formula, space group, system, theory, mean isomer shift against CaSnO3 or SnO2 [mm/s]
Au6BaSn4, "P-6, no. 174", 119Sn Mössbauer spectroscopy, r²SCAN, 2.32
Nb2O6Sn, "R3m, no. 160", 119Sn Mössbauer spectroscopy, r²SCAN, 3.57